First-principles data

* WNi8Ir2 [P-1]: r2SCAN tungsten 5d density of states at the Fermi energy per eV per tungsten atom 0.55, nickel 3d density of states at the Fermi energy per eV per nickel atom 0.85, iridium 5d density of states at the Fermi energy per eV per iridium atom 1.23
* Sc2HfIr [Cmcm]: r2SCAN scandium 3d density of states at the Fermi energy per eV per scandium atom 0.69, hafnium 5d density of states at the Fermi energy per eV per hafnium atom 0.87, iridium 5d density of states at the Fermi energy per eV per iridium atom 0.23
* ScPd6Si4 [P-6m2]: r2SCAN scandium 3d density of states at the Fermi energy per eV per scandium atom 0.97, palladium 4d density of states at the Fermi energy per eV per palladium atom 0.19, silicon 3p density of states at the Fermi energy per eV per silicon atom 0.34
* SrCa2Pt9 [R-3m]: r2SCAN strontium 4d density of states at the Fermi energy per eV per strontium atom 0.15, calcium 3d density of states at the Fermi energy per eV per calcium atom 0.087, platinum 5d density of states at the Fermi energy per eV per platinum atom 0.51
* Ba2Bi3Sb2 [C2/m]: r2SCAN+rVV10 barium 5d density of states at the Fermi energy per eV per barium atom 0.24, bismuth 6s density of states at the Fermi energy per eV per bismuth atom 0.030, bismuth 6p density of states at the Fermi energy per eV per bismuth atom 0.44, antimony 5s density of states at the Fermi energy per eV per antimony atom 0.032, antimony 5p density of states at the Fermi energy per eV per antimony atom 0.37
* Ho2Au [Pnma]: r2SCAN holmium 5d density of states at the Fermi energy per eV per holmium atom 0.95, gold 5d density of states at the Fermi energy per eV per gold atom 0.080
* Os [P63/mmc]: r2SCAN osmium 5d density of states at the Fermi energy per eV per osmium atom 0.54
* MgPd2Au3 [P-1]: r2SCAN palladium 4d density of states at the Fermi energy per eV per palladium atom 0.30, gold 5d density of states at the Fermi energy per eV per gold atom 0.086
* Ti4C2BiAs [P-6m2]: r2SCAN titanium 3d density of states at the Fermi energy per eV per titanium atom 0.79, carbon 2p density of states at the Fermi energy per eV per carbon atom 0.058, bismuth 6s density of states at the Fermi energy per eV per bismuth atom 0.046, bismuth 6p density of states at the Fermi energy per eV per bismuth atom 0.39, arsenic 4s density of states at the Fermi energy per eV per arsenic atom 0.008, arsenic 4p density of states at the Fermi energy per eV per arsenic atom 0.22
* Y3Zn9Al2 [Immm]: r2SCAN yttrium 4d density of states at the Fermi energy per eV per yttrium atom 0.92, zinc 3d density of states at the Fermi energy per eV per zinc atom 0.013, aluminum 3p density of states at the Fermi energy per eV per aluminum atom 0.37
* Pt2SbS4 [I41/a]: r2SCAN platinum 5d density of states at the Fermi energy per eV per platinum atom 0.30, antimony 5s density of states at the Fermi energy per eV per antimony atom 0.26, antimony 5p density of states at the Fermi energy per eV per antimony atom 0.040, sulfur 3p density of states at the Fermi energy per eV per sulfur atom 0.32
* FeRh4Al3 [P4/mmm]: r2SCAN iron 3d density of states at the Fermi energy per eV per iron atom 0.47, rhodium 4d density of states at the Fermi energy per eV per rhodium atom 0.28, aluminum 3p density of states at the Fermi energy per eV per aluminum atom 0.092
* TiNb2Au [P4mm]: r2SCAN titanium 3d density of states at the Fermi energy per eV per titanium atom 1.09, niobium 4d density of states at the Fermi energy per eV per niobium atom 0.86, gold 5d density of states at the Fermi energy per eV per gold atom 0.17
* SrRhPdSn2 [P4/nmm]: r2SCAN strontium 4d density of states at the Fermi energy per eV per strontium atom 0.35, rhodium 4d density of states at the Fermi energy per eV per rhodium atom 0.31, palladium 4d density of states at the Fermi energy per eV per palladium atom 0.23, tin 5s density of states at the Fermi energy per eV per tin atom 0.054, tin 5p density of states at the Fermi energy per eV per tin atom 0.40
* Co2Pt2GeSi [P4mm]: r2SCAN cobalt 3d density of states at the Fermi energy per eV per cobalt atom 1.08, platinum 5d density of states at the Fermi energy per eV per platinum atom 0.22, germanium 4s density of states at the Fermi energy per eV per germanium atom 0.030, germanium 4p density of states at the Fermi energy per eV per germanium atom 0.13, silicon 3p density of states at the Fermi energy per eV per silicon atom 0.093
* ScNiPdSn [F-43m]: r2SCAN scandium 3d density of states at the Fermi energy per eV per scandium atom 0.50, nickel 3d density of states at the Fermi energy per eV per nickel atom 0.60, palladium 4d density of states at the Fermi energy per eV per palladium atom 0.25, tin 5s density of states at the Fermi energy per eV per tin atom 0.032, tin 5p density of states at the Fermi energy per eV per tin atom 0.42